First-principles data

[SevenNet-0 (machine-learned potential)] Re3Ir [Pm-3m]: polycrystalline shear modulus in the Voigt-Reuss-Hill approximation = 42.12 GPa, aggregate Young's modulus Y (VRH) = 121.6 GPa, elastic stiffness c11 = 421.4 GPa, elastic stiffness c12 = 332.5 GPa, elastic stiffness c44 = 40.61 GPa, Poisson's ratio (Hill) = 0.444
[PET-MAD-S 1.6 (machine-learned potential)] LaGaAl3 [I4mm]: polycrystalline shear modulus in the Voigt-Reuss-Hill approximation = 38.91 GPa, aggregate Young's modulus Y (VRH) = 100.1 GPa, elastic stiffness c11 = 123.7 GPa, elastic stiffness c12 = 50.78 GPa, elastic stiffness c13 = 55.16 GPa, elastic stiffness c33 = 132.1 GPa
[MACE-MPA-0 (machine-learned potential)] Ga3AuO6 [P-1]: polycrystalline shear modulus in the Voigt-Reuss-Hill approximation = 54.77 GPa, aggregate Young's modulus Y (VRH) = 145.0 GPa, Poisson's ratio (Hill) = 0.324, speed of sound (longitudinal, polycrystalline) = 5.374 km/s, polycrystalline shear wave velocity = 2.743 km/s, elastic Debye temperature θD = 405.9 K
[PET-OMAD-S (machine-learned potential)] Zr4C3O [Cmmm]: polycrystalline shear modulus in the Voigt-Reuss-Hill approximation = 135.0 GPa, aggregate Young's modulus Y (VRH) = 333.1 GPa, Poisson's ratio (Hill) = 0.234, speed of sound (longitudinal, polycrystalline) = 7.480 km/s, polycrystalline shear wave velocity = 4.410 km/s, elastic Debye temperature θD = 627.5 K
[DFT (PBEsol)] K2AgAuS2 [Ama2]: polycrystalline shear modulus in the Voigt-Reuss-Hill approximation = 18.55 GPa, aggregate Young's modulus Y (VRH) = 47.90 GPa, maximum phonon frequency at Γ (simulation cell) = 307.8 1/cm, energy difference ΔE with respect to the P-6m2 arrangement having 0% dissimilar-atom pairs = 5.069 meV per atom, Poisson's ratio (Hill) = 0.291, speed of sound (longitudinal, polycrystalline) = 3.513 km/s
[PET-OMat-S+D3(BJ) (machine-learned potential)] HfSn2GeO8 [Imm2]: polycrystalline shear modulus in the Voigt-Reuss-Hill approximation = 90.02 GPa, aggregate Young's modulus Y (VRH) = 234.0 GPa, Poisson's ratio (Hill) = 0.299, speed of sound (longitudinal, polycrystalline) = 6.581 km/s, polycrystalline shear wave velocity = 3.521 km/s, elastic Debye temperature θD = 515.0 K
[rev-vdW-DF2] CO [Fm-3m]: polycrystalline shear modulus in the Voigt-Reuss-Hill approximation = 118.4 GPa, aggregate Young's modulus Y (VRH) = 290.3 GPa, energy per atom referenced to the P213 structure = 2506 meV per atom, speed of sound (longitudinal, polycrystalline) = 10.59 km/s, polycrystalline shear wave velocity = 6.299 km/s, elastic Debye temperature θD = 1047 K; vs lab value: CO (α, Pa-3): Debye temperature 103.3 K (calorimetric, low-temperature limit)
[SevenNet-0 (machine-learned potential)] IrPt2Cu [Pmmm] (remark: doubtful: it relaxed to a cell whose proportions differ from the given one's by over 8%): polycrystalline shear modulus in the Voigt-Reuss-Hill approximation = 41.23 GPa, aggregate Young's modulus Y (VRH) = 117.0 GPa, Poisson's ratio (Hill) = 0.418, speed of sound (longitudinal, polycrystalline) = 3.986 km/s, polycrystalline shear wave velocity = 1.495 km/s, elastic Debye temperature θD = 207.0 K
[PET-OMat-S (machine-learned potential)] Fe3Co3PdNi5 [Pmm2]: polycrystalline shear modulus in the Voigt-Reuss-Hill approximation = 87.26 GPa, aggregate Young's modulus Y (VRH) = 221.9 GPa, Poisson's ratio (Hill) = 0.272, speed of sound (longitudinal, polycrystalline) = 5.559 km/s, polycrystalline shear wave velocity = 3.113 km/s, elastic Debye temperature θD = 457.9 K
[PET-OMat-S (machine-learned potential)] Fe3CoRh4As8 [Cm]: polycrystalline shear modulus in the Voigt-Reuss-Hill approximation = 62.97 GPa, aggregate Young's modulus Y (VRH) = 165.3 GPa, maximum phonon frequency at Γ (simulation cell) = 291.6 1/cm, energy of mixing ΔE_mix (reference states: CoRhAs2 and FeRhAs2, both in space group Pmn21) = -2.507 meV per atom, Poisson's ratio (Hill) = 0.312, speed of sound (longitudinal, polycrystalline) = 5.146 km/s
[SevenNet-l3i5 (machine-learned potential)] MgCo3Mn6O16 [P3m1] (remark: not the ground state): polycrystalline shear modulus in the Voigt-Reuss-Hill approximation = 43.91 GPa, aggregate Young's modulus Y (VRH) = 117.9 GPa, maximum phonon frequency at Γ (simulation cell) = 630.2 1/cm, energy of mixing ΔE_mix (reference states: Mg2Mn3O8 and Co2Mn3O8, both in space group P63mc) = 0.622 meV per atom, Poisson's ratio (Hill) = 0.342, speed of sound (longitudinal, polycrystalline) = 6.245 km/s
[MACE-MPA-0 (machine-learned potential)] NbGe2O6 [P-31m]: polycrystalline shear modulus in the Voigt-Reuss-Hill approximation = 99.62 GPa, aggregate Young's modulus Y (VRH) = 253.9 GPa, elastic stiffness c11 = 333.5 GPa, elastic stiffness c12 = 142.4 GPa, elastic stiffness c13 = 127.4 GPa, elastic stiffness c33 = 246.8 GPa
[PET-OMat-S (machine-learned potential)] MgMnZn6 [Amm2] (remark: doubtful: it relaxed to a cell whose proportions differ from the given one's by over 8%): polycrystalline shear modulus in the Voigt-Reuss-Hill approximation = 19.82 GPa, aggregate Young's modulus Y (VRH) = 54.13 GPa, Poisson's ratio (Hill) = 0.365, speed of sound (longitudinal, polycrystalline) = 3.812 km/s, polycrystalline shear wave velocity = 1.755 km/s, elastic Debye temperature θD = 237.6 K
[PET-MAD-S 1.6 (machine-learned potential)] W2TiSiC4 [P3m1]: polycrystalline shear modulus in the Voigt-Reuss-Hill approximation = 71.92 GPa, aggregate Young's modulus Y (VRH) = 193.1 GPa, elastic stiffness c11 = 281.9 GPa, elastic stiffness c12 = 120.5 GPa, elastic stiffness c13 = 177.2 GPa, elastic stiffness c33 = 375.6 GPa
[GFN1-xTB (tight binding)] Be3CdSeTe3 [R3m]: polycrystalline shear modulus in the Voigt-Reuss-Hill approximation = 36.40 GPa, aggregate Young's modulus Y (VRH) = 93.01 GPa, elastic stiffness c11 = 123.9 GPa, elastic stiffness c12 = 38.14 GPa, elastic stiffness c13 = 38.15 GPa, elastic stiffness c33 = 153.5 GPa